When rhombohedral Ba4N2HBr in R-3m is calculated with r2SCAN+D3(BJ)-ATM, the lowest optical phonon at the zone centre (negative if imaginary) is 26.40 cm⁻¹, the mean electronic relative permittivity is 5.474 and the long-wavelength refractive index (mean over directions) is 2.340.

When La2Ni3Ge in P-6m2 (+1% biaxial strain in the (0001) plane, other dimensions held) is calculated with DFT-PBEsol, the lowest optical phonon at the zone centre (negative if imaginary) is 74.79 cm⁻¹.